- InAsS<sub>3</sub> (Cmc2<sub>1</sub>): rev-vdW-DF2 magnetic moment 0.00 μB/formula unit
- Si<sub>2</sub>O<sub>3</sub>Se (C2): r2SCAN+rVV10 net moment per formula unit 0.00 μB
- Sr3Ge4P6 (P21/m): r2SCAN meta-GGA magnetic moment 0.00 μB/formula unit
- Co<sub>3</sub>LiGeO<sub>8</sub> (R-3m): r2SCAN meta-GGA (remark: the magnetic order is undecided) magnetic moment per formula unit 2.00 μB
- RuAu<sub>2</sub>CuO<sub>4</sub> (P2/m): r2SCAN+U magnetic moment 0.99 μB/formula unit
- Mo<sub>2</sub>BaO<sub>6</sub> (P-31m): r2SCAN meta-GGA (remark: another spin order may be lower) net magnetic moment 2.00 μB per formula unit
- V<sub>2</sub>Cd<sub>3</sub>O<sub>7</sub> (Cmc2<sub>1</sub>): PBE+U (remark: another spin order may be lower) total magnetic moment 2.00 μB/formula unit
- ilmenite-type lithium metaarsenate: r2SCAN+rVV10 magnetic moment 0.00 μB/formula unit
- InRhMg (Pmmm): DFT (PBE) net magnetic moment 0.00 μB per formula unit
- Mn<sub>3</sub>Sr<sub>2</sub>As<sub>2</sub>O<sub>2</sub> (I-4m2): r2SCAN meta-GGA (remark: another spin order may be lower) total spin moment per formula unit 4.68 μB
- ZnAgTi<sub>2</sub> (I4/mmm): r2SCAN meta-GGA total spin moment 0.00 μB/formula unit
- MoWBiKO<sub>8</sub> (I-4): r2SCAN+rVV10 total magnetic moment per formula unit 0.00 μB
- Ga<sub>4</sub>CdTe<sub>8</sub> (P-42m): r2SCAN meta-GGA net moment per formula unit 0.00 μB
- TiWS<sub>3</sub>Te (P3m1): DFT (PBEsol) total magnetic moment per formula unit 0.00 μB
- AlGa<sub>7</sub>Mg<sub>8</sub>Ag<sub>16</sub>F<sub>56</sub> (C2/m): r2SCAN meta-GGA total spin moment 0.00 μB/formula unit
- Nb<sub>3</sub>CaO<sub>6</sub> (P-62m): r2SCAN meta-GGA M<sub>tot</sub> 0.00 μB per formula unit
- Am<sub>6</sub>TeO<sub>12</sub> (R-3): r2SCAN meta-GGA magnetic moment 36.00 μB per formula unit
- ZnPb<sub>3</sub>BaF<sub>10</sub> (Cm): r2SCAN meta-GGA total magnetic moment per formula unit 0.00 μB
- VSmSb<sub>3</sub> (Pbcm): r2SCAN meta-GGA (remark: 4f moments left out) net moment per formula unit 0.00 μB
- ScCsO<sub>2</sub> (P6<sub>3</sub>/mmc): r2SCAN+rVV10 magnetic moment 0.00 μB per formula unit
- MoFeP2 (P63/mmc): r2SCAN meta-GGA net moment 0.00 μB/formula unit
- MnSc<sub>2</sub>B<sub>6</sub> (Pbam): r2SCAN meta-GGA magnetic moment 0.00 μB/formula unit
- In<sub>2</sub>Sc<sub>5</sub>Cu<sub>3</sub>S<sub>10</sub> (P2/m): r2SCAN+rVV10 net moment 0.00 μB/formula unit
- Nb<sub>2</sub>S (C2/m): r2SCAN meta-GGA magnetic moment 0.00 μB per formula unit
- MnHg2Sn2 (Fmmm): TPSS (remark: another spin order may be lower) net magnetic moment 0.96 μB/formula unit
- Li3Zr8N12 (Cmmm): r2SCAN meta-GGA total spin moment 0.00 μB/formula unit
- Hg<sub>7</sub>Cu<sub>16</sub>SrGe<sub>8</sub>S<sub>32</sub> (Cm): r2SCANh magnetic moment 0.00 μB per formula unit
- AuPdGdSi<sub>2</sub> (I-4m2): r2SCAN meta-GGA total magnetic moment per formula unit 0.00 μB
- Bi<sub>3</sub>La<sub>6</sub>Cs (I4/mmm): DFT (PBE) total magnetic moment 0.00 μB/formula unit
- Pu<sub>4</sub>Cs<sub>3</sub>Br<sub>12</sub> (Im-3): r2SCAN+U net magnetic moment 23.00 μB/formula unit
- FeMnF<sub>5</sub> (C2/c): PBE+U total magnetic moment 0.00 μB per formula unit
- Ga<sub>16</sub>Co<sub>7</sub>Cr<sub>6</sub> (Fm-3m): DFT (PBE) (remark: another spin order may be lower) magnetic moment 16.88 μB per formula unit